DFT results

orthorhombic MgZr$_{2}$Rh$_{2}$ intermetallic (Immm)
functional: r²SCAN
absorption cross section per particle volume (C$_{abs}$/V) for a small sphere immersed in water, 400 to 700 nm: 13 μm²/μm³
absorption cross section per particle volume (C$_{abs}$/V) for a small sphere immersed in water, 700 to 1350 nm: 5.6 μm²/μm³